Simulation summary

Compound, Space group, Functional, Remark, Result
CaCdF4, I41/amd, r2SCAN+rVV10, -, total spin moment 0.00 μB per formula unit
NbBe2C2, P-3m1, r²SCAN, -, magnetic moment 0.00 μB/formula unit
Lu2Fe14Co3, R-3m, r²SCAN, -, total magnetic moment 41.46 μB/formula unit
VPtSi, F-43m, GGA-PBE, another spin order may be lower, magnetic moment per formula unit 1.00 μB
CoMn2TaO6, P1, r²SCAN, -, total magnetic moment 2.0 μB/formula unit
Ca2Rh6B3, Pmm2, r²SCAN, -, total spin moment per formula unit 0.00 μB
Hf3RuOs2, P4/mmm, r²SCAN, -, net moment 0.00 μB per formula unit
Ba12Fe14O33, I-4, r2SCAN+U, -, magnetic moment 10.00 μB/formula unit
YInTe2, R-3m, r2SCAN+rVV10, -, magnetic moment 0.00 μB per formula unit
Ba2N2S, C2/c, r2SCAN+rVV10, -, magnetic moment 0.00 μB per formula unit
Bi3FeCr2O12, C2/c, r2SCAN+U, -, total spin moment 0.00 μB/formula unit
Pb2Si15O32, P1, r²SCAN, -, magnetic moment per formula unit 0.00 μB
Ga3O3N, Imm2, r2SCAN+rVV10, -, magnetic moment 0.00 μB/formula unit
Cs2LiGaF6, P-3m1, r2SCAN+rVV10, -, net magnetic moment per formula unit 0.00 μB
NaTi5O3, P-3m1, r²SCAN, -, total magnetic moment per formula unit 0.00 μB
AgF3, Cmmm, GGA-PBE, -, net moment 0.00 μB/formula unit